First-principles data

compound, symmetry, system, functional, result
N, C2/c, at 4 GPa, rVV10, wavenumber of the lowest-lying optical phonon at the Brillouin zone centre (negative if imaginary) 103.8 1/cm
K4Nb8SiO18(PO4)4, "P-4m2, tetragonal", -, DFT-r2SCAN, formation energy -2.77 eV atom⁻¹
Cu2TiSe3, "C2/m, monoclinic", -, r2SCAN+rVV10, density ρ 5.97 g cm⁻³; ΔE vs. competing phases -11 meV/atom; E_coh 4.31 eV atom⁻¹
MgPtAuZn, "I-4m2, tetragonal", -, DFT-r2SCAN, absolute value of the nuclear quadrupole coupling constant of zinc 4.97 MHz; highest nuclear quadrupole resonance frequency of zinc 1.49 MHz
"Si(100) with a Bi2GeO5(110) overlayer, fit 2", -, -, r2SCAN+rVV10, work of separation 1.50 J/m2; minimum distance across the interface d_min 1.69 angstrom; interface dipole -1.40 eV
LiScS2, "R-3m, rhombohedral", -, DFT-r2SCAN, valence-band separation E_v1 − E_v2 0.00 eV
Sc7Au2Se2, Imm2, -, DFT-r2SCAN, atomic volume 21.3 Å³ per atom
Fr5OsO6, "C2/m, monoclinic", -, DFT-HSE06, largest unsigned sphere-projected magnetic moment among osmium sites 0.42 μ_B
TiMo, "Amm2, orthorhombic", -, DFT-r2SCAN, Ti–Mo nearest-neighbor distance 2.66 angstrom; first-neighbor distance r(Mo–Mo) 2.72 angstrom; first-neighbor distance r(Ti–Ti) 2.75 angstrom
NbO2, P21/c, -, DFT-HSE06, calculated E_g^dir 0.76 eV
RbScSiSe4, P21/m, -, r2SCAN+rVV10, CBM effective mass 1.30 m_0
Sc4PtCu2Al, "R-3m, rhombohedral", "neutral missing Cu atom (VCu), Cu-rich", DFT-r2SCAN, formation energy before relaxation 1.14 eV; change in net magnetic moment 0.0 μ_B
(0 0 1) ordered Zn2Ga0.5Al2.5S6 surface, "P1, triclinic", -, DFT-r2SCAN, specific surface energy 0.51 J/m2
La2Pt3InSn4, "P-4m2, tetragonal", -, DFT-r2SCAN, Sn-5p N(E_F) per eV per Sn atom 0.24
Fe2GaSi, "Pm-3m, cubic", -, DFT-r2SCAN, Fe local moment 0.15 μ_B
ZrP2O6F2, P-3m1, +1% biaxial strain in the (0001) plane, r2SCAN+D3(BJ), strain energy 1.597 meV/atom; mean in-plane normal stress in the tension-positive convention 1.893 GPa
Ca3CuNi2(PO4)4, "C2/c, monoclinic", -, r2SCAN+U, P–O nearest-neighbor distance 1.51 angstrom; Cu–O nearest-neighbor distance 1.93 angstrom; Ni–O nearest-neighbor distance 1.98 angstrom; Ca–O nearest-neighbor distance 2.28 angstrom
CaRh2O4, "Pnma, orthorhombic", -, DFT-r2SCAN, pressure derivative of the band gap 14.0 meV/GPa; calculated hydrostatic deformation potential of the gap (dE_g/dlnV) -2.82 eV; calculated change in the smallest direct energy gap per unit volumetric strain -2.71 eV; bulk modulus B 202 GPa
Y2NiCoO6, P21/c, at 300 K, r2SCAN+U, frequency at which the normalised accumulated lattice thermal conductivity for 100 nm crystallites reaches 50% 93 1/cm; frequency at which the normalised accumulated lattice thermal conductivity for 100 nm crystallites reaches 90% 265 1/cm
ordered Rb0.5Na0.5NH2, "Pnma, orthorhombic", -, r2SCAN+rVV10, electric field gradient V_zz at Rb -2.79 ×10²¹ V/m²; rubidium electric field gradient (EFG) asymmetry parameter 0.66; absolute value of the nuclear quadrupole coupling constant of rubidium 9.01 MHz; highest nuclear quadrupole resonance frequency of rubidium 4.82 MHz; electric field gradient V_zz at Na -0.89 ×10²¹ V/m²; sodium electric field gradient (EFG) asymmetry parameter 0.13
Ba4MnSb3O12, "Im-3m, cubic", -, r2SCAN+U, calculated energy band gap 0.00 eV
CsUO3Cl, "P21/m, monoclinic", -, DFT-r2SCAN, max. polar LO freq. 908 1/cm
Zr3Ni4Ge2, "P-62m, hexagonal", -, DFT-r2SCAN, avg. Bader vol. (Zr) 13.8 Å^3; avg. Bader vol. (Ni) 14.0 Å^3; avg. Bader vol. (Ge) 19.7 Å^3
ZnPt2Se3, "P-3m1, trigonal", -, DFT-r2SCAN, real part of the dielectric constant at a wavelength of 633 nm 9.1; imaginary part of the dielectric function at 633 nm 19